Computed values

r²SCAN gives Zr3AuO (Cmcm, #63) an intraband plasma frequency of 3.02 eV, a square root of the mean-square Fermi velocity of 3.09 ×10⁵ m/s, a resistivity–mean free path product (ρλ) of 18.2 ×10⁻¹⁶ Ω m², a minimum plasma energy ħω_p of 2.33 eV, a largest principal value of ω_p of 4.05 eV and a ρλ product along the best axis of 11.3 ×10⁻¹⁶ Ω m².